Calculated properties

Co–Ta–B glass (72 at.% Co, 5 at.% Ta and 23 at.% B) by r2SCAN (remark: a learned potential made the glass) → harmonic lattice specific heat C_V at 100 K 0.201 J/g·K, harmonic lattice specific heat C_V at 150 K 0.285 J/g·K, harmonic lattice specific heat C_V at 200 K 0.337 J/g·K, harmonic lattice specific heat C_V at 250 K 0.371 J/g·K, harmonic lattice specific heat C_V at 300 K 0.393 J/g·K, harmonic lattice specific heat C_V at 400 K 0.420 J/g·K
amorphous Al50Ca34B16 oxynitride with 38% N by r2SCAN+rVV10 (remark: a learned potential made the glass) → harmonic lattice specific heat C_V at 500 K 0.962 J/g·K, harmonic lattice specific heat C_V at 600 K 1.01 J/g·K
Ge–Sb–Se glass (12 at.% Ge, 34 at.% Sb and 54 at.% Se) by r2SCAN+rVV10 (remark: a learned potential made the glass) → harmonic lattice specific heat C_V at 500 K 0.265 J/g·K, harmonic lattice specific heat C_V at 600 K 0.266 J/g·K
amorphous Si15As6Se79 by r2SCAN+rVV10 (remark: a learned potential made the glass) → harmonic lattice specific heat C_V at 500 K 0.340 J/g·K, harmonic lattice specific heat C_V at 600 K 0.343 J/g·K
Zn-In-O glass (cation ratio Zn:In = 76:24) by r2SCAN+rVV10 (remark: a learned potential made the glass) → harmonic lattice specific heat C_V at 100 K 0.213 J/g·K, harmonic lattice specific heat C_V at 150 K 0.302 J/g·K, harmonic lattice specific heat C_V at 200 K 0.368 J/g·K, harmonic lattice specific heat C_V at 250 K 0.416 J/g·K, harmonic lattice specific heat C_V at 300 K 0.449 J/g·K, harmonic lattice specific heat C_V at 400 K 0.489 J/g·K
LaZrOx glass (La:Zr = 69:31) by r2SCAN+rVV10 (remark: a learned potential made the glass) → harmonic lattice specific heat C_V at 100 K 0.176 J/g·K, harmonic lattice specific heat C_V at 150 K 0.252 J/g·K, harmonic lattice specific heat C_V at 200 K 0.304 J/g·K, harmonic lattice specific heat C_V at 250 K 0.340 J/g·K, harmonic lattice specific heat C_V at 300 K 0.364 J/g·K, harmonic lattice specific heat C_V at 400 K 0.393 J/g·K
SiCaOx glass (Si:Ca = 94:6) by r2SCAN+rVV10 (remark: a learned potential made the glass) → harmonic lattice specific heat C_V at 500 K 0.961 J/g·K, harmonic lattice specific heat C_V at 600 K 1.03 J/g·K
tin indium gallium oxide glass (Sn0.47In0.4Ga0.13O1.735) by r2SCAN+rVV10 (remark: a learned potential made the glass) → harmonic lattice specific heat C_V at 500 K 0.442 J/g·K, harmonic lattice specific heat C_V at 600 K 0.456 J/g·K
amorphous Sb43Si19Se28Te10 by r2SCAN+rVV10 (remark: a learned potential made the glass) → harmonic lattice specific heat C_V at 500 K 0.263 J/g·K, harmonic lattice specific heat C_V at 600 K 0.265 J/g·K
(Hf0.66Zr0.34)O2 glass by r2SCAN+rVV10 (remark: a learned potential made the glass) → harmonic lattice specific heat C_V at 100 K 0.129 J/g·K, harmonic lattice specific heat C_V at 150 K 0.195 J/g·K, harmonic lattice specific heat C_V at 200 K 0.247 J/g·K, harmonic lattice specific heat C_V at 250 K 0.286 J/g·K, harmonic lattice specific heat C_V at 300 K 0.314 J/g·K, harmonic lattice specific heat C_V at 400 K 0.350 J/g·K
Si-Al-Y-O-N glass (cation ratio Si:Al:Y = 65:30:5, N/(N+O) = 0.55) by r2SCAN+rVV10 (remark: a learned potential made the glass) → harmonic lattice specific heat C_V at 100 K 0.199 J/g·K, harmonic lattice specific heat C_V at 150 K 0.349 J/g·K, harmonic lattice specific heat C_V at 200 K 0.483 J/g·K, harmonic lattice specific heat C_V at 250 K 0.597 J/g·K, harmonic lattice specific heat C_V at 300 K 0.692 J/g·K, harmonic lattice specific heat C_V at 400 K 0.833 J/g·K
GeS glass (atomic ratio Ge:S = 50:50) by r2SCAN+rVV10 (remark: a learned potential made the glass) → harmonic lattice specific heat C_V at 100 K 0.272 J/g·K, harmonic lattice specific heat C_V at 150 K 0.351 J/g·K, harmonic lattice specific heat C_V at 200 K 0.395 J/g·K, harmonic lattice specific heat C_V at 250 K 0.420 J/g·K, harmonic lattice specific heat C_V at 300 K 0.435 J/g·K, harmonic lattice specific heat C_V at 400 K 0.452 J/g·K